Computed values

Task: estimate the MS2 result for rock-salt NaBr.
Answer: unit cell volume 207.4 Å³ and number of atoms in the cell 8

Task: estimate the HSEsol+SOC result for trigonal AsTe$_{2}$ (P-3m1, trigonal).
Answer: unit cell volume 80.20 Å³ and number of formula units Z 1

Task: estimate the HSE result for rhombohedral Ba$_{4}$AsO$_{6}$ (R-3c, rhombohedral).
Answer: unit cell volume (hexagonal axes, 66 atoms) 1173 Å³

Task: estimate the r²SCAN result for La2AuN2Br (Cmmm).
Answer: unit cell volume 256.0 Å³, number of atoms in the cell 12 and volume per atom 21.33 Å³

Q: What does GAM give for CsMgTlF4 (I4mm)?
A: The unit cell volume is 264.8 Å³ and the number of atoms in the cell is 14.

Task: estimate the PET-OMAD-S (machine-learned potential) result for TiTaNb2 (Pmmm).
Answer: unit cell volume (Z = 1) 68.86 Å³

Q: What does GGA-PBEsol give for cubic TiPdSi (F-43m, cubic)?
A: The unit cell volume is 196.2 Å³, the number of formula units Z is 4 and the volume per atom is 16.35 Å³.

Q: What does r2SCAN+U give for rhombohedral La$_{2}$MgNiO$_{6}$ (R-3, rhombohedral)?
A: The unit cell volume (hexagonal axes, Z = 3) is 342.3 Å³.

Q: What does PET-OMat-S (machine-learned potential) give for tetragonal In$_{2}$AlSb$_{3}$ (I-4m2, tetragonal)?
A: The unit cell volume (Z = 2) is 411.4 Å³.

Q: What does HSE give for rhombohedral CsGeCl3 (R3m)?
A: The unit cell volume (hexagonal axes) is 509.9 Å³ and the number of atoms in the cell is 15.

Q: What does r2SCAN+rVV10 give for trigonal Mg$_{2}$Sb$_{3}$(BF$_{4}$)$_{4}$F$_{9}$ (P3, trigonal)?
A: The unit cell volume (34 atoms) is 432.1 Å³ and the volume per atom is 12.71 Å³.

Task: estimate the r2SCAN+U result for Ca7Cu8NiO16 (Amm2).
Answer: unit cell volume (64 atoms) 748.2 Å³